First-principles data

We ran DFT-r2SCAN on a neutral As monovacancy in CuSrAs2O7 (space group P2_1/c) (lattice site 4e, (x, y, z) = (0.33, 0.19, 0.01), at the As-rich chemical potential) and found that its unrelaxed formation energy is 12.04 eV and its change of net moment is 1 μB.